Simulation summary

[r²SCAN] Ta2TiGe2Si4 in C222: unit cell volume = 266.4 Å³, number of atoms in the cell = 18
[LDA] Al3CuAgLa in P-6m2: volume of the conventional unit cell = 107.3 Å³, number of atoms in the cell = 6, volume per atom = 17.88 Å³
[r²SCAN+U] K4Cu3O2(BO3) in P-4: unit cell volume = 931.8 Å³, number of atoms in the cell = 52, volume per atom = 17.92 Å³
[PET-MAD-S 1.6 (machine-learned potential)] Sc2AgLiSe3Te in P1: unit cell volume = 228.8 Å³, number of formula units Z = 1
[SCAN] Mn3Sn in P63/mmc: unit cell volume (8 atoms) = 127.4 Å³, volume per atom = 15.92 Å³
[AM05] Ti4Fe in I4/m: unit-cell volume = 148.8 Å³, number of formula units Z = 2
[PBEsol+U] CuEuTeF in P4/nmm: unit cell volume = 157.8 Å³, number of formula units Z = 2
[r²SCAN+rVV10] rhombohedral MnNiLa2O6: cell volume V (hexagonal axes, 30 atoms) = 342.9 Å³, volume per atom = 11.43 Å³
[r²SCAN] BaAg4O3 in I-4: unit-cell volume (16 atoms) = 316.8 Å³
[r²SCAN+rVV10] ZnSnSSe in P3m1: unit cell volume = 204.7 Å³, number of atoms in the cell = 8
[SOGGA] HgCdZn2As8 in C222: volume of the unit cell = 537.5 Å³, number of atoms in the cell = 24
[PET-OMAD-S+D3(BJ) (machine-learned potential)] InGa4Sb5 in R3m: unit-cell volume (hexagonal axes, 30 atoms) = 858.9 Å³